Computed values

## C14H16MgN2O12 (P-1)
HSE06 results
calculated smallest direct gap: 3.81 eV
calculated E_g (with SOC): 3.77 eV

## ThMgSe₃ (Cmcm)
HSE06 results
calculated smallest direct gap: 1.87 eV
calculated E_g (with SOC): 1.43 eV
calculated lowest direct energy gap with spin–orbit effects: 1.80 eV

## Ga₂CuAgO₄ (P-6m2)
HSE06 results
calculated smallest direct gap: 3.01 eV
calculated E_g (with SOC): 1.63 eV

## BaCaMn2O5 (P4/mmm)
HSE06 results
calculated smallest direct gap: 3.09 eV